Crystal; Symmetry; Case; experiment; Functional; Incompressibility [GPa]
Pb2Pd; I4/mcm, No. 140; -; -; r2SCAN; 74
C8H12MnN10O2; Cc, No. 9; -; -; r2SCAN+rVV10; 19
La2Pt7Ga12; P-6; -; -; r2SCAN; 125
half-Heusler FeTeTi; -; -; -; r2SCAN; 157
KTiPSe5; C2/m; -; -; r2SCAN+rVV10; 19
AgBPt; P-6m2, No. 187; (2,2) superlattice; -; PBEsol; 189
Al2Se4Zn; I-42m, No. 121; -; Al2Se4Zn (defect chalcopyrite, I-4): bulk modulus = 43.7 GPa (second-order Birch-Murnaghan fit, high-pressure X-ray diffraction); r2SCAN; 46
BiCa4Rh; C2/c, No. 15; -; -; r2SCAN; 29